Simulation summary

TiTa$_{5}$C$_{6}$ (C2/m, monoclinic) was studied in r²SCAN, where its Ti 3d orbital occupancy per atom equals 2.7, its occupied Ti 3d band center relative to the Fermi level equals -3.96 eV, its Ta 5d orbital occupancy per atom equals 3.7, its C 2p orbital occupancy per atom equals 3.4 and its occupied C 2p band center relative to the Fermi level equals -4.78 eV.
Within r2SCAN+U, Li2NiSn3O8 (R-3m) is found to have a Ni 3d orbital occupancy per atom of 8.2, a barycentre of the filled part of the Ni 3d band referenced to the valence band edge E$_{v}$ of -2.21 eV, a Sn 5s orbital occupancy per atom of 0.7, a barycentre of the filled part of the Sn 5s band referenced to the valence band edge E$_{v}$ of -6.54 eV, a Sn 5p orbital occupancy per atom of 0.9 and a barycentre of the filled part of the Sn 5p band referenced to the valence band edge E$_{v}$ of -4.09 eV.